{"formula": "K2MoO4", "sg": "Fd-3m", "xc": "r2SCAN", "magnetic moment [μB/formula unit]": 0.00}
{"formula": "NiPd2Be2", "sg": "I4/mmm", "xc": "PBE", "magnetic moment [μB/formula unit]": 0.00}
{"formula": "V2O5", "sg": "P4/n", "xc": "HSE06", "magnetic moment [μB/formula unit]": 0.00}
{"formula": "Ni4BiAs3", "sg": "Cmcm", "xc": "r2SCAN", "magnetic moment [μB/formula unit]": 0.00}
{"formula": "Pd2TiIn", "sg": "Fm-3m", "xc": "SCAN", "magnetic moment [μB/formula unit]": 0.00}
{"formula": "Cs2CdZnAs2", "sg": "P-6m2", "xc": "HSEsol", "magnetic moment [μB/formula unit]": 0.00}
{"formula": "Zr3Co6Al2In", "sg": "Immm", "xc": "r2SCAN+rVV10", "remark": "another spin order may be lower", "magnetic moment [μB/formula unit]": 3.01}
{"formula": "Sr6Os2ON6", "sg": "R-3", "xc": "r2SCAN", "magnetic moment [μB/formula unit]": 0.00}
{"formula": "Ni3Ge4", "sg": "C2/m", "xc": "r2SCAN", "magnetic moment [μB/formula unit]": 0.00}
{"formula": "SrY2Te4", "sg": "Cmcm", "xc": "r2SCAN+rVV10", "magnetic moment [μB/formula unit]": 0.00}
{"formula": "BaPdBi", "sg": "P-6m2", "xc": "r2SCAN", "magnetic moment [μB/formula unit]": 0.00}
{"formula": "EuGeN2", "sg": "P3m1", "xc": "PBEsol", "remark": "another spin order may be lower", "magnetic moment [μB/formula unit]": 6.70}
{"formula": "Pd3Pt3In", "sg": "P6_3/m", "xc": "r2SCAN", "magnetic moment [μB/formula unit]": 0.85}
{"formula": "Ti2Au4Ni2B", "sg": "I4/mmm", "xc": "r2SCAN", "remark": "another spin order may be lower", "magnetic moment [μB/formula unit]": 3.80}
{"formula": "Co4PdPt3", "sg": "I4/mmm", "xc": "r2SCAN+rVV10", "remark": "another spin order may be lower", "magnetic moment [μB/formula unit]": 9.80}
{"formula": "CaCuF4", "sg": "I4/mcm", "xc": "HSE06", "remark": "the magnetic order is undecided", "magnetic moment [μB/formula unit]": 0.00}
{"formula": "Eu2SnTiO6", "sg": "P4/mmm", "xc": "PBEsol", "remark": "another spin order may be lower", "magnetic moment [μB/formula unit]": 13.74}
{"formula": "CrVO3", "sg": "R3c", "xc": "PBE", "remark": "other calculations of this phase find no net moment", "magnetic moment [μB/formula unit]": 1.0}
{"formula": "MgCu2Ge", "sg": "Fm-3m", "xc": "r2SCAN", "magnetic moment [μB/formula unit]": 0.00}
{"formula": "cubic LaCoO3", "xc": "PBEsol", "remark": "doubtful; other calculations of this phase find no net moment", "magnetic moment [μB/formula unit]": 1.57}
{"formula": "Al2Te2S", "sg": "R-3m", "xc": "r2SCAN+rVV10", "magnetic moment [μB/formula unit]": 0.00}
{"formula": "Ca3Mg2In", "sg": "P-3m1", "xc": "r2SCAN", "magnetic moment [μB/formula unit]": 0.00}
{"formula": "LiH", "sg": "Fm-3m", "xc": "r2SCAN+rVV10", "magnetic moment [μB/formula unit]": 0.00}
{"formula": "Co5Si", "sg": "Cmmm", "xc": "vdW-DF-cx", "magnetic moment [μB/formula unit]": 5.20}